{"compound": "NaPbInCl₆ (sodium lead indium chloride)", "space_group": "P3̄1c, no. 163", "method": "r²SCAN+rVV10", "energy above hull [meV/atom]": 27, "cohesive energy [eV/atom]": 3.23, "density [g/cm³]": 3.82, "formation energy with spin-orbit coupling [eV/atom]": -1.552}
{"compound": "ordered BaSe₀.₇₅S₀.₂₅", "space_group": "Pmmm, no. 47", "method": "r²SCAN+rVV10", "energy above hull [meV/atom]": 6, "cohesive energy [eV/atom]": 4.91, "density [g/cm³]": 4.82}
{"compound": "CaCoN3", "space_group": "C2/m", "method": "r2SCAN meta-GGA", "energy above hull [meV/atom]": 29, "cohesive energy [eV/atom]": 4.64, "density [g/cm³]": 3.18}
{"compound": "α-KMo₂O₂(PO₄)(P₂O₇)", "method": "r²SCAN+U", "energy above hull [meV/atom]": 0.0, "density [g/cm³]": 3.25}
{"compound": "yttrium borate", "space_group": "Ama2, no. 40", "method": "r2SCAN meta-GGA", "energy above hull [meV/atom]": 86, "cohesive energy [eV/atom]": 7.06, "density [g/cm³]": 4.15}
{"compound": "C₁₇H₁₈N₂O₃", "space_group": "P1̄, no. 2", "method": "r²SCAN+rVV10", "energy above hull [meV/atom]": 229, "cohesive energy [eV/atom]": 4.92, "density [g/cm³]": 1.42}
{"compound": "Li6Fe5O12", "space_group": "C2", "method": "r²SCAN+U", "energy above hull [meV/atom]": 43, "density [g/cm³]": 4.08}
{"compound": "ordered Ba₀.₅Ca₀.₅Te", "space_group": "P6₃/mmc, no. 194", "method": "r²SCAN+rVV10", "energy above hull [meV/atom]": 52, "cohesive energy [eV/atom]": 4.33, "density [g/cm³]": 4.84, "formation energy with spin-orbit coupling [eV/atom]": -1.961}
{"compound": "Rb3GaF6", "space_group": "P-1", "method": "r2SCAN meta-GGA", "energy above hull [meV/atom]": 8, "cohesive energy [eV/atom]": 4.08, "density [g/cm³]": 4.04}
{"compound": "Bi₃O₄F", "space_group": "R3̄m, no. 166", "method": "r2SCAN meta-GGA", "energy above hull [meV/atom]": 32, "cohesive energy [eV/atom]": 3.89, "density [g/cm³]": 9.37, "formation energy with spin-orbit coupling [eV/atom]": -1.321}
{"compound": "MoBr₂Cl₂", "space_group": "C2/m, no. 12", "method": "r²SCAN+U+rVV10", "energy above hull [meV/atom]": 116, "density [g/cm³]": 4.05}
{"compound": "Pb₁₀O₄(BO₃)₃I₃", "space_group": "Cc, no. 9", "method": "r2SCAN meta-GGA", "energy above hull [meV/atom]": 4, "cohesive energy [eV/atom]": 4.60, "density [g/cm³]": 7.48, "formation energy with spin-orbit coupling [eV/atom]": -1.492}
{"compound": "C₁₈H₁₄O₄S₃", "space_group": "P2₁, no. 4", "method": "r²SCAN+rVV10", "energy above hull [meV/atom]": 277, "cohesive energy [eV/atom]": 5.03, "density [g/cm³]": 1.61}
{"compound": "Sr₃CoNbO₇ (strontium cobalt niobium oxide)", "space_group": "Aea2, no. 41", "method": "r²SCAN+U", "energy above hull [meV/atom]": 32, "density [g/cm³]": 5.40}
{"compound": "Fr2NpBr6", "space_group": "Fm-3m", "method": "r²SCAN+U", "energy above hull [meV/atom]": 0.0, "density [g/cm³]": 5.35}
{"compound": "LaAl₃H₁₂ (lanthanum aluminum hydride)", "space_group": "R3̄m, no. 166", "method": "r2SCAN meta-GGA", "energy above hull [meV/atom]": 50, "cohesive energy [eV/atom]": 2.87, "density [g/cm³]": 1.95}